Computed values

## 4H-carbon
CHGNet 0.3.0 (machine-learned potential) results
unit cell volume: 45.70 Å³
number of atoms in the cell: 8
volume per atom: 5.712 Å³

## AuZn2 (P-62m)
r2SCAN results
unit-cell volume: 140.8 Å³
number of formula units Z: 3

## triclinic potassium copper oxide K5CuO4 (P-1, #2)
r2SCAN+U results
cell volume V: 400.2 Å³
number of atoms in the cell: 20
volume per atom: 20.01 Å³

## tetragonal zinc tin oxide ZnSnO2 (P4mm, #99)
LDA results
conventional cell volume (Z = 1): 64.45 Å³

## orthorhombic Zr2GeSiO8 (Imm2, #44)
revTPSS results
cell volume V: 261.5 Å³
number of formula units Z: 2
volume per atom: 10.90 Å³

## Sr3AlO (Pm-3m)
PBEsol results
unit cell volume: 134.1 Å³
number of atoms in the cell: 5
volume per atom: 26.82 Å³

## tetragonal intermetallic Ti5MoCu2 (I4/mmm, #139)
r2SCAN results
unit-cell volume (16 atoms): 245.5 Å³
volume per atom: 15.34 Å³

## trigonal magnesium oxide Mg3O2 (P-3m1, #164)
r2SCAN results
unit cell volume: 468.0 Å³
number of formula units Z: 8

## PbZnCd2Se2Te2 (Cm)
r2SCAN results
conventional cell volume: 499.2 Å³
number of formula units Z: 2

## tetragonal intermetallic Ti2Ru3Al (P4/mmm, #123)
r2SCAN results
cell volume (Z = 1): 84.41 Å³
volume per atom: 14.07 Å³

## orthorhombic GaCrSiO5 (Pnnm, #58)
r2SCAN results
unit cell volume (32 atoms): 369.0 Å³

## monoclinic Nb29Se6S4 (C2/m, #12)
r2SCAN results
unit-cell volume (78 atoms): 1479 Å³

## MgFe(OH)4 (P-3m1)
r2SCAN+rVV10 results
unit-cell volume: 79.60 Å³
number of atoms in the cell: 10

## orthorhombic barium zinc aluminum germanide BaZn2AlGe (Fmm2, #42)
HSE06 results
volume of the conventional unit cell (Z = 4): 445.5 Å³

## monoclinic intermetallic IrCo4Pt (C2, #5)
PBEsol results
cell volume (12 atoms): 143.8 Å³
volume per atom: 11.98 Å³

## trigonal tin(IV) nitride (P31c, #159)
PET-MAD-S 1.6 (machine-learned potential) results
unit-cell volume: 475.6 Å³
number of atoms in the cell: 28

## RhIrZnAl (F-43m)
r2SCAN results
unit-cell volume (16 atoms): 213.3 Å³

## orthorhombic lanthanum scandium telluride La3ScTe6 (Pnnm, #58)
r2SCAN+rVV10 results
volume of the conventional unit cell (Z = 4): 1296 Å³

## tetragonal intermetallic Hf2Pt3 (I4/mmm, #139)
r2SCAN+rVV10 results
volume of the unit cell: 174.1 Å³
number of formula units Z: 2
volume per atom: 17.41 Å³

## rhombohedral lithium niobium sulfide LiNbS3 (R3c, #161)
r2SCAN+D3(BJ)-ATM results
conventional cell volume (hexagonal axes, 30 atoms): 574.4 Å³

## Ba2MgGa2 (Immm)
r2SCAN results
unit cell volume (Z = 2): 336.1 Å³

## hexagonal intermetallic Ti3IrPtIn3 (P-6, #174)
r2SCAN results
unit cell volume (Z = 1): 143.0 Å³

## orthorhombic SrCo(AsO4)(OH) (P212121, #19)
r2SCAN+U results
cell volume V: 425.2 Å³
number of atoms in the cell: 36
volume per atom: 11.81 Å³

## MnP-type palladium monosilicide
WC results
volume of the unit cell: 118.1 Å³
number of formula units Z: 4